Calculated properties

1. KAlSiO₄ (I4̄), -0.5% biaxial strain in the (001) plane: DFT-r2SCAN CBM effective mass 0.51 m0
2. Mg₃NpZr₂N₆ (C2/m): DFT-r2SCAN CBM effective mass 0.46 m0
3. potassium bicarbonate (KHCO₃) (P1̄): DFT-PBEsol CBM effective mass 0.81 m0
4. PbMgSn₂Cl₈ (P2/m): r²SCAN+rVV10 CBM effective mass 1.00 m0
5. Y4Ga2O9 (Pbcn): DFT-r2SCAN CBM effective mass 0.45 m0
6. C6H8CdN10O2 (Fdd2): r²SCAN+rVV10 CBM effective mass 11.00 m0
7. PN₄H₈At (P4/nbm): r²SCAN+rVV10 CBM effective mass 0.38 m0
8. NaAlP2Se4S2 (P1): r²SCAN+D3(BJ)-ATM CBM effective mass 0.42 m0
9. Na₄OBr₂ (I4/mmm): DFT-r2SCAN CBM effective mass 0.35 m0
10. CaMo₂O₅(SeO₃)₂ (P1̄): r²SCAN+rVV10 CBM effective mass 7.50 m0
11. Ag6Br5Cl (P3m1): r²SCAN+rVV10 CBM effective mass 0.30 m0
12. InAlB₂As₄ (Pmm2): HLE17 CBM effective mass 0.09 m0
13. sulfur (S) (P3₂21), at 1 GPa: GLLB-SC CBM effective mass 0.80 m0
14. Mg₂CuAs₂O₈ (P1̄): DFT-PBEsol (remark: doubtful: two programs disagree under PBEsol) CBM effective mass 6.53 m0
15. C₆H₅AgN₂O₂S (P2₁/c): r²SCAN+rVV10 CBM effective mass 13.00 m0
16. ZnGa₄As₄S (R3m): DFT-r2SCAN CBM effective mass 0.08 m0
17. Rb₂K₂BeAs₂ (R3̄m): WC CBM effective mass 0.22 m0
18. TaBr2Cl2 (Immm): r²SCAN+rVV10 CBM effective mass 2.70 m0
19. KNaSrCaCl₆ (R3): DFT-r2SCAN CBM effective mass 0.45 m0
20. Ga₄Al₃InAs₆Sb₂ (Cm), +2.4% uniaxial strain along [100], other dimensions held: DFT-HSE06 CBM effective mass 0.08 m0
21. Hg₆SeSTe₄ (C2): DFT-r2SCAN (remark: doubtful: two programs disagree under PBEsol) CBM effective mass 0.33 m0
22. C₅FeO₅ (C2/c), +1% biaxial strain in the (001) plane: HSE06+D3 CBM effective mass 3.51 m0
23. Rb2Sc2As2O (I4/mmm): r²SCAN+rVV10 CBM effective mass 0.32 m0
24. Ge2SO3 (Cm): DFT (LDA) CBM effective mass 0.35 m0